crystal, space group, method, result
ZnIr5Mg2P2, No. 127, DFT (r2SCAN), Im ε_inter at ħω = 3 eV 11; Im ε_inter at ħω = 5 eV 8.3
AuCuBa2N, No. 123, r²SCAN+rVV10, Im ε_inter at ħω = 3 eV 5.4; Im ε_inter at ħω = 5 eV 5.4
V5Zn2C3, R-3m, DFT (r2SCAN), Im ε_inter at ħω = 0.5 eV 69; Im ε_inter at ħω = 0.75 eV 47; Im ε_inter at ħω = 1 eV 33; Im ε_inter at ħω = 1.25 eV 33; Im ε_inter at ħω = 1.5 eV 30; Im ε_inter at ħω = 2 eV 23
Pd2Sr3Ba2, No. 12, DFT (r2SCAN), Im ε_inter at ħω = 3 eV 6.1; Im ε_inter at ħω = 5 eV 2.6
La5ON4, Immm, DFT (r2SCAN), Im ε_inter at ħω = 3 eV 3.1; Im ε_inter at ħω = 5 eV 5.6
Cu2ScCaSi2, No. 164, DFT (r2SCAN), Im ε_inter at ħω = 0.5 eV 18; Im ε_inter at ħω = 0.75 eV 7.7; Im ε_inter at ħω = 1 eV 8.2; Im ε_inter at ħω = 1.25 eV 17; Im ε_inter at ħω = 1.5 eV 19; Im ε_inter at ħω = 2 eV 22
ThOs2Ge2, I4/mmm, DFT (r2SCAN), Im ε_inter at ħω = 0.5 eV 24; Im ε_inter at ħω = 0.75 eV 23; Im ε_inter at ħω = 1 eV 16; Im ε_inter at ħω = 1.25 eV 15; Im ε_inter at ħω = 1.5 eV 10; Im ε_inter at ħω = 2 eV 10
BaAgAl, P21/c, DFT (r2SCAN), Im ε_inter at ħω = 3 eV 8.7; Im ε_inter at ħω = 5 eV 3.6
Pt2Mg3, No. 71, DFT (r2SCAN), Im ε_inter at ħω = 3 eV 14; Im ε_inter at ħω = 5 eV 4.8
Au6PtSc2, No. 12, DFT (r2SCAN), Im ε_inter at ħω = 0.5 eV 58; Im ε_inter at ħω = 0.75 eV 32; Im ε_inter at ħω = 1 eV 29; Im ε_inter at ħω = 1.25 eV 24; Im ε_inter at ħω = 1.5 eV 21; Im ε_inter at ħω = 2 eV 18
Pt2SrSi, No. 180, DFT (r2SCAN), Im ε_inter at ħω = 0.5 eV 34; Im ε_inter at ħω = 0.75 eV 28; Im ε_inter at ħω = 1 eV 25; Im ε_inter at ħω = 1.25 eV 23; Im ε_inter at ħω = 1.5 eV 19; Im ε_inter at ħω = 2 eV 10
InAuMgSc, No. 216, DFT (r2SCAN), Im ε_inter at ħω = 0.5 eV 19; Im ε_inter at ħω = 0.75 eV 35; Im ε_inter at ħω = 1 eV 36; Im ε_inter at ħω = 1.25 eV 22; Im ε_inter at ħω = 1.5 eV 14; Im ε_inter at ħω = 2 eV 11
Zn6RhY2, No. 164, DFT (r2SCAN), Im ε_inter at ħω = 0.5 eV 70; Im ε_inter at ħω = 0.75 eV 48; Im ε_inter at ħω = 1 eV 41; Im ε_inter at ħω = 1.25 eV 35; Im ε_inter at ħω = 1.5 eV 29; Im ε_inter at ħω = 2 eV 19
PdNiZr4, No. 65, DFT (r2SCAN), Im ε_inter at ħω = 3 eV 15; Im ε_inter at ħω = 5 eV 9.4
SnRh4ZrMg2, No. 123, DFT (r2SCAN), Im ε_inter at ħω = 3 eV 13; Im ε_inter at ħω = 5 eV 11
Sn3La5As, No. 193, DFT (r2SCAN), Im ε_inter at ħω = 0.5 eV 25; Im ε_inter at ħω = 0.75 eV 28; Im ε_inter at ħω = 1 eV 27; Im ε_inter at ħω = 1.25 eV 16; Im ε_inter at ħω = 1.5 eV 14; Im ε_inter at ħω = 2 eV 16